Computed values

Sr2CeNpN4 (space group P2/m); r2SCAN; calculated band gap: 0.20 eV
TiVRh (space group P2/c), at 5 GPa; HSE06; calculated band gap: 0.00 eV
C9H16ClNO5 (space group P-1); HSE06; calculated band gap: 4.75 eV
hafnium tungstate (space group P213); r2SCAN; calculated band gap: 4.40 eV